DFT results

| formula | space group | method | excitation energy of the lowest-lying bright excitonic state [eV] |
|---|---|---|---|
| PdSeO4 | C2/c | HSE06+BSE | 2.893 |